hexagonal AlYCO (P63mc) by HSE06, on the structure from r2SCAN+rVV10, of the electrons alone, at long wavelengths → birefringence Δn calculated with HSE06 0.308, refractive index n (HSE06) 2.512